Computed values

Q: What does r2SCAN give for a β-tungsten monoboride(010) slab (B termination above W)?
A: The isotropic surface stress f (tensile positive) is 4.8 N/m.

Task: estimate the r2SCAN result for the (101) surface of LaPS (Pnma) (ending in La over LaS).
Answer: isotropic surface stress f (tensile positive) 0.8 N/m

Q: What does r2SCAN give for the (100) surface of Nb2MoRh (P4/mmm) (ending in half a plane of Nb over MoRh)?
A: The isotropic surface stress f (tensile positive) is 1.9 N/m.

Q: What does r2SCAN give for a Sr₃Ti₂O₅F₄(101) slab (I4/mmm) (a half layer of Sr termination above O)?
A: The isotropic surface stress f (tensile positive) is 0.0 N/m.

Q: What does r2SCAN give for a M-yttrium tantalate(010) slab (2 O termination above Y)?
A: The isotropic surface stress f (tensile positive) is 1.1 N/m.

Q: What does r²SCAN+rVV10 give for a BaGa₂Se₄(010) slab (Cccm) (a half layer of Ba termination above Se)?
A: The isotropic surface stress f (tensile positive) is -0.1 N/m.

Q: What does r2SCAN give for a Hf₂CuSb₃(001) slab (P4̄m2) (Sb termination above Hf)?
A: The isotropic surface stress f (tensile positive) is 0.9 N/m.

Task: estimate the r2SCAN result for a TiTa₂C₃(011) slab (Immm) (a half layer of Ti termination above C).
Answer: isotropic surface stress f (tensile positive) -0.1 N/m

Task: estimate the r2SCAN result for a Ba₃Rh(CN)₃(112̄0) slab (P6₃/m) (N (out of BaN) termination above Ba, CN, Ba (out of BaN) and BaCN).
Answer: isotropic surface stress f (tensile positive) 0.6 N/m

Q: What does r2SCAN give for a La₃CrWO₆S₃(112̄0) slab (P6₃/m) (a half layer of La termination above S)?
A: The isotropic surface stress f (tensile positive) is 0.6 N/m.

Task: estimate the r²SCAN+rVV10 result for a Ba₅As₃(0001) slab (P6₃/mcm) (a half layer of Ba termination above Ba₃As₃).
Answer: isotropic surface stress f (tensile positive) 0.0 N/m

Q: What does r²SCAN+rVV10 give for a BaAg₂BiP(112) slab (P4/nmm) (P termination above Ag)?
A: The isotropic surface stress f (tensile positive) is 0.7 N/m.

Q: What does r2SCAN give for an Yb₂MgSi₂(100) slab (P4/mbm) (a half layer of Mg termination above Si)?
A: The isotropic surface stress f (tensile positive) is 0.5 N/m.

Task: estimate the r2SCAN result for a Sc₃AsTe(101̄) slab (P2₁/m) (Te termination above Sc).
Answer: isotropic surface stress f (tensile positive) 0.9 N/m

Task: estimate the r2SCAN result for a V₃Mo₃Sb₂(101̄1) slab (R32) (a half layer of V termination above VMoSb).
Answer: isotropic surface stress f (tensile positive) 2.2 N/m

Q: What does r2SCAN give for a β-potassium chromate(001) slab (K termination above 2 O)?
A: The isotropic surface stress f (tensile positive) is 0.1 N/m.

Q: What does r2SCAN give for a CuPtPSe₂(010) slab (Cmc2₁) (Cu termination above Se)?
A: The isotropic surface stress f (tensile positive) is -0.5 N/m.

Task: estimate the r2SCAN result for a gamma2-CoZn₁₃(100) slab (Zn termination above 2 Zn).
Answer: isotropic surface stress f (tensile positive) 2.1 N/m

Task: estimate the r²SCAN+rVV10 result for the (210) surface of galena (PbS) (Fm-3m) (ending in PbS over PbS).
Answer: isotropic surface stress f (tensile positive) 0.1 N/m

Task: estimate the r2SCAN result for a Tm₂Al₃Si₂(010) slab (C2/m) (Tm₂Al₃Si₂ termination above Tm₂Al₃Si₂).
Answer: isotropic surface stress f (tensile positive) 2.3 N/m

Task: estimate the r²SCAN+rVV10 result for a TlGdTe₂(101̄7) slab (R3̄m) (a half layer of Tl termination above Te).
Answer: isotropic surface stress f (tensile positive) 0.2 N/m

Task: estimate the r2SCAN result for the (001) surface of NiPt2 (I4/mmm) (ending in Pt over Ni).
Answer: isotropic surface stress f (tensile positive) 3.6 N/m

Q: What does r²SCAN+rVV10 give for the (100) surface of In2Se (Pnnm) (ending in In over Se and In)?
A: The isotropic surface stress f (tensile positive) is 0.7 N/m.

Task: estimate the r2SCAN result for a rutile niobium dioxide(110) slab (O termination above Nb₂O₂).
Answer: isotropic surface stress f (tensile positive) -2.0 N/m